formula  space group  method  result
C18H9F4N3O4  P-1  r2SCAN+rVV10  average C Bader charge 0.38 e; average O Bader charge -1.18 e; average N Bader charge -0.14 e; average F Bader charge -0.67 e
Sc4SbTeSe2  P2/m  r2SCAN  average Sc Bader charge 1.56 e; average Sb Bader charge -1.66 e; average Te Bader charge -1.36 e; average Se Bader charge -1.62 e